## NiSc2O4 [P-1]
r2SCAN+U results
conventional cell volume: 695.5 Å³
number of atoms in the cell: 63
volume per atom: 11.04 Å³

## 3R-molybdenum diselenide
r2SCAN+D4 results
conventional cell volume (hexagonal axes): 189.0 Å³
number of atoms in the cell: 9
volume per atom: 21.00 Å³